{"compound": "BaPd2Sn", "space_group": "R-3m", "system": "at the lattice parameters of BaRh2Sn", "method": "DFT-HSE06", "remark": "without LO-TO splitting", "maximum zone-center phonon frequency (no LO-TO splitting) [cm-1]": 203}
{"compound": "Ni2RhTe2", "space_group": "P21/m", "method": "DFT-HSE06", "calculated band gap including spin-orbit coupling [eV]": 0.00}
{"compound": "cubic GaMo4S8", "method": "DFT-r2SCAN", "fractional change in magnetic moment per fractional change in volume": 0.49, "bulk modulus −V(∂P/∂V) [GPa]": 97.5}
{"compound": "NaYSiS4", "space_group": "P2_1/m", "method": "r2SCAN shifted to the HSE06 gap", "photon energy at which the direct absorption coefficient reaches 1 μm⁻¹ [eV]": 3.91, "calculated blueshift of the absorption onset from the bandgap [eV]": 0.55, "photon energy at which the direct absorption coefficient reaches 10 μm⁻¹ [eV]": 4.47, "direct absorption coefficient at 589 nm [per μm]": 0.00, "ideal solar cell efficiency for a 0.5 μm thick absorber with direct absorption only [%]": 0.2}
{"compound": "ordered Sn0.5Ge0.25Si0.25", "space_group": "Pmm2", "method": "DFT-PBEsol", "transverse acoustic velocity v_T in polycrystalline form [km/s]": 2.482, "elastic Debye temperature θ_D [K]": 271.7}
{"compound": "Ba3Cu3Si2", "space_group": "R-3m", "system": "neutral vacant Ba site (Va_Ba) (14-fold site), 32-site supercell, all Δμ = 0 relative to the elemental phases", "method": "DFT-PBEsol", "E_form [eV]": 1.00}
{"compound": "Rb2GeBr2F4", "space_group": "I4/mmm", "method": "r2SCAN+rVV10", "4p-projected electron count per Rb site in the occupied bands": 6.0, "occupied Rb 4p band center relative to the valence band maximum [eV]": -8.00, "4s-projected electron count per Ge site in the occupied bands": 0.7, "occupied Ge 4s band center relative to the valence band maximum [eV]": -7.58, "4p-projected electron count per Ge site in the occupied bands": 0.9, "occupied Ge 4p band center relative to the valence band maximum [eV]": -4.22}
{"compound": "CuIn2PSe2", "space_group": "I-4m2", "method": "r2SCAN+rVV10", "formation energy relative to the convex hull [meV atom⁻¹]": 12, "cohesive energy [eV/atom]": 3.53, "crystal density [g/cc]": 5.41}
{"compound": "AlN/InAlN (In fraction 0.1875) interface on a (0001) AlN substrate", "method": "HSE06 + spin-orbit coupling", "ΔE_c (In0.1875Al0.8125N relative to AlN) [eV]": -1.28, "calculated band gap of AlN [eV]": 5.64, "calculated band gap of In0.1875Al0.8125N [eV]": 3.61}
{"compound": "SbPTe", "space_group": "P4/nmm", "method": "SCAN+rVV10", "average volume per atom [A^3/atom]": 25.2}
{"compound": "TiV2", "space_group": "I4/mmm", "method": "N12", "calculated E_gap [eV]": 0.00}
{"compound": "monoclinic NaSbS2", "space_group": "C2/c", "system": "Te replacing Sb (Te_Sb), in the growth limit that most favours this defect", "method": "r2SCAN with HSE06 band edges", "energy of defect formation with the Fermi level at the gap centre [eV]": 0.20}
{"compound": "Pt3Sn(111) in contact with WSi2(001)", "method": "r2SCAN+rVV10", "remark": "this method failed its lab check", "ideal work of separation [J m⁻²]": 3.48, "metal–substrate work of adhesion W_a (not exceeding 2σ_metal) [J m⁻²]": 3.42, "wetting angle [deg]": 0}
{"compound": "Mg3Cd2Zn3Se8", "space_group": "Pm", "system": "Sb replacing Se (Sb_Se) (site 7 of 8), 1/16 substitution", "method": "DFT-HSE06", "calculated HOMO-LUMO gap [eV]": 0.000}
{"compound": "Ag2PdCr2S6", "space_group": "C2/m", "system": "T/K = 600", "method": "DFT-r2SCAN", "median mean free path Λ of thermal energy carriers [nm]": 8.5, "median group velocity of heat-carrying phonons [km/s]": 2.5, "median phonon lifetime (heat-carrying modes) [ps]": 3.3}
{"compound": "AlNbO4", "space_group": "F-43m", "system": "at 2 GPa", "method": "DFT-PBEsol", "total (electronic + ionic) dielectric constant": 3.8, "experiment": "AlNbO4 (C2/m) at ambient pressure: static permittivity = 12 (ceramic, at microwave frequency)"}
{"compound": "cubic AlAs(110) on rhombohedral RbHoSe2(11-20), lattice match 3", "method": "r2SCAN+rVV10", "ideal work of separation [J m⁻²]": 0.664, "minimum distance across the interface d_min [angstrom]": 2.47, "interfacial dipole [eV]": 1.51}
{"compound": "Be4FeSi", "space_group": "F-43m", "system": "Re replacing Fe (Re_Fe), 1/8 substitution", "method": "DFT (LDA)", "calculated largest eigenvalue gap in the neighborhood of the Fermi level [eV]": 0.707, "calculated HOMO-LUMO gap [eV]": 0.000}
{"compound": "MoFe3Si2", "space_group": "P4/mmm", "system": "uniaxial [001] strain of +0.8%", "method": "DFT-HSE06", "DOS near E_F (about ±0.2 eV) [states/eV per atom]": 0.267, "strain energy [meV atom⁻¹]": 0.964, "uniaxial stress (+ tensile, − compressive) [GPa]": 3.521}
{"compound": "FePd2Pt2", "space_group": "I4/mmm", "method": "DFT-r2SCAN", "absorption cross section per unit volume of a small sphere in water from 400 to 700 nm [μm²/μm³]": 13, "absorption cross section per unit volume of a small sphere in water from 700 to 1350 nm [μm²/μm³]": 2.8}
{"compound": "FeCrF6", "space_group": "P312", "method": "r2SCAN+U", "bulk modulus K [GPa]": 80}
{"compound": "YCuS2", "space_group": "R-3m", "method": "revTPSS", "m_e* [m₀]": 0.65}
{"compound": "Cs2AuCl", "space_group": "Fm-3m", "method": "DFT-r2SCAN", "E_f [eV/atom]": -1.28}
{"compound": "alpha-WO3", "space_group": "P4/nmm", "system": "electrons", "method": "r2SCAN + spin-orbit coupling", "remark": "The undoped crystal's own electrons and holes change the coefficient by 10 μV/K or more up to 10¹⁸ per cm³ at 900 K, and the second set's often at heavier doping and lower temperature too. Those values hang on the gap, and on giving electrons and holes the same relaxation time. r2SCAN usually makes a gap too narrow. HSE06 gives these bands a gap of 1.70 eV", "Seebeck coefficient at 900 K and a carrier concentration of 1e+18 cm⁻³ [μV/K]": -467, "Seebeck coefficient at 900 K and a carrier concentration of 1e+19 cm⁻³ [μV/K]": -403, "Seebeck coefficient at 900 K and a carrier concentration of 1e+20 cm⁻³ [μV/K]": -210, "Seebeck coefficient at 900 K and a carrier concentration of 1e+21 cm⁻³ [μV/K]": -46}